Simulation summary

* amorphous Al54Ba25Si16Sr5 oxide: r2SCAN+rVV10 (remark: a learned potential made the glass) isochoric specific heat capacity from harmonic phonons at 100 K 0.220 J g⁻¹ K⁻¹, isochoric specific heat capacity from harmonic phonons at 150 K 0.319 J g⁻¹ K⁻¹, isochoric specific heat capacity from harmonic phonons at 200 K 0.401 J g⁻¹ K⁻¹, isochoric specific heat capacity from harmonic phonons at 250 K 0.466 J g⁻¹ K⁻¹, isochoric specific heat capacity from harmonic phonons at 300 K 0.519 J g⁻¹ K⁻¹, isochoric specific heat capacity from harmonic phonons at 400 K 0.592 J g⁻¹ K⁻¹
* amorphous Co63Ti14Ta12Fe11: r2SCAN (remark: a learned potential made the glass; some cells are partly ordered) isochoric specific heat capacity from harmonic phonons at 500 K 0.338 J g⁻¹ K⁻¹, isochoric specific heat capacity from harmonic phonons at 600 K 0.341 J g⁻¹ K⁻¹
* amorphous As28Se72: r2SCAN+rVV10 (remark: a learned potential made the glass) isochoric specific heat capacity from harmonic phonons at 500 K 0.315 J g⁻¹ K⁻¹, isochoric specific heat capacity from harmonic phonons at 600 K 0.316 J g⁻¹ K⁻¹
* amorphous 67.1SiO2-22Y2O3-11CaO (mol%): r2SCAN+rVV10 (remark: a learned potential made the glass) isochoric specific heat capacity from harmonic phonons at 500 K 0.723 J g⁻¹ K⁻¹, isochoric specific heat capacity from harmonic phonons at 600 K 0.760 J g⁻¹ K⁻¹